Task: estimate the LDA result for HfS₆Ti₂ (P3̄1m) (fixed HfNb₂S₆ cell) (remark: doubtful: the gap is so narrow that the bands may be crossed or inverted).
Answer: calculated smallest direct gap 0.643 eV

Q: What does GW (G0W0@r2SCAN) give for ordered SrSe₀.₈Te₀.₂ (I4/m)?
A: The calculated smallest direct gap is 3.789 eV.

Q: What does HSE06 give for AuAgCl6 (R-3) (-0.5% biaxial strain in the (0001) plane)?
A: The calculated smallest direct gap is 1.590 eV.

Task: estimate the GW (G0W0@PBE) result for Ca2PbBr6 (C2/m) (+2.4% biaxial strain in the (001) plane, other dimensions held).
Answer: calculated smallest direct gap 5.046 eV

Task: estimate the HSE06 result for KAu2PO4 (I-42m) (remark: doubtful).
Answer: calculated smallest direct gap 1.835 eV

Task: estimate the r2SCAN result for H2CdF4 (C2/m) (at 7.5 GPa).
Answer: calculated smallest direct gap 5.747 eV

Task: estimate the PBEsol result for 4H-ZnS (P63mc).
Answer: calculated smallest direct gap 2.121 eV
When ZnS (P63mc) is measured, the band gap is 3.85 eV (4H).

Q: What does SG4 give for HfSnGe2O8 (Imm2)?
A: The calculated smallest direct gap is 1.700 eV.

Q: What does DD-r2SCANH give for BrClFr (C2/m) (at 2 gigapascals)?
A: The calculated smallest direct gap is 4.213 eV.

Task: estimate the HSE06 result for Fr2ScInI6 (Fm-3m).
Answer: calculated smallest direct gap 2.904 eV

Q: What does HISS give for a sheet of Ga8Te3Se5 (Cm) (2 layers)?
A: The calculated smallest direct gap is 2.293 eV.

Q: What does PBE0 give for H₂LiNaS₂ (Pm)?
A: The calculated smallest direct gap is 5.294 eV.

Task: estimate the DD-r2SCANH result for NaScTe₂ (P4̄2₁m) (fixed ScAgTe₂ cell).
Answer: calculated smallest direct gap 1.339 eV

Q: What does HSE06 give for MgSe₃Zn₂ (I4̄m2) (biaxially strained by -3% in the (001) plane)?
A: The calculated smallest direct gap is 2.774 eV.

Q: What does HSEsol give for As₄HgMg₄Zn (P3m1) (uniaxial strain ε = -4.5% along [0001])?
A: The calculated smallest direct gap is 0.718 eV and the median energy of the optical transitions is 3.725 eV.

Task: estimate the r2SCAN0 result for AlInPSb (Pmm2).
Answer: calculated smallest direct gap 1.743 eV